Simulation summary

r2SCAN+rVV10 predicts that SrSn<sub>2</sub>Bi (space group P4/mmm, No. 123) has a rigidity modulus of 18.1 GPa, a modulus of elasticity of 48.1 GPa, a lateral contraction ratio ν of 0.33, a ρ of 7.55 g/cm^3, a bulk modulus of 46.1 GPa and a universal anisotropy index (5G_V/G<sub>R</sub> + K<sub>V</sub>/K<sub>R</sub> − 6) of 0.64.

r2SCAN predicts that LaAu<sub>2</sub>ZnGe (space group I-4m2, No. 119) has a La 5d orbital occupancy per atom of 2.2, a lanthanum 5d band centre (filled states only, Fermi level at zero) of -2.48 eV, a La 4f orbital occupancy per atom of 0.2, a lanthanum 4f band centre (filled states only, Fermi level at zero) of -1.81 eV, an Au 5d orbital occupancy per atom of 9.6 and a gold 5d band centre (filled states only, Fermi level at zero) of -5.18 eV.

HSE06 + spin-orbit coupling gives holes in IrBiP (space group P21/c) a Seebeck coefficient at 600 K and a carrier concentration of 1e+18 cm⁻³ of 270 uV/K, a Seebeck coefficient at 600 K and a carrier concentration of 1e+19 cm⁻³ of 401 uV/K, a Seebeck coefficient at 600 K and a carrier concentration of 1e+20 cm⁻³ of 219 uV/K and a Seebeck coefficient at 600 K and a carrier concentration of 1e+21 cm⁻³ of 72 uV/K.

HSE06 gives Sc<sub>6</sub>SbAs<sub>5</sub> (space group C2/m, No. 12) a calculated electronic band gap of 0.0 eV.

r2SCAN predicts that FeCo<sub>2</sub>Pd (space group P4/mmm, No. 123) (at the lattice parameters of FeCo<sub>2</sub>Ni) has a N(E) within ~0.2 eV of E<sub>F</sub> of 0.648 states/eV per atom, a Fermi velocity averaged over the Fermi surface of 4.658 10⁵ m/s, a spin polarisation in the vicinity of the Fermi level of -62.56 % and a maximum spin magnetic moment on a single atom of 2.900 μ_B.

r2SCAN gives TiSn<sub>2</sub>V<sub>2</sub>S<sub>6</sub> (space group C2/m, No. 12) a rigidity modulus of 30.0 GPa, a modulus of elasticity of 76.3 GPa, a lateral contraction ratio ν of 0.27, a ρ of 4.15 g/cm^3, a bulk modulus of 55.4 GPa and a universal anisotropy index (5G_V/G<sub>R</sub> + K<sub>V</sub>/K<sub>R</sub> − 6) of 0.77.

r2SCAN+rVV10 gives cubic InAs(110) with a β-BeO<sub>2</sub>H<sub>2</sub>(001) overlayer an interfacial work of separation of 0.45 J m-2, a minimum interfacial distance of 2.30 Å and a dipole potential step across the interface of -0.92 eV.

HSE06 gives migration of the silicon interstitial in rhombohedral yttrium oxyfluoride (net charge 0) (remark: In r2SCAN a form with the displaced host atom further from the guest, or the host further rearranged, lies up to 0.4 eV below the lowest compact form; In r2SCAN the search met a form with two or more host atoms on other elements' sites, 1.7 eV under the path's top) an E<sub>m</sub> in the (0 0 1) plane of 0.98 eV.